DFT results

crystal & theory & O 1s shift [eV] & Si 2p shift of the left atom [eV] & Si 2p shift of the right atom [eV] \\
\hline
F–Si(O)–Si–CH3 dimers at +1% strain & Quantum ESPRESSO (PBE, equivalent core) & -1.23 & 1.44 & 0.08 \\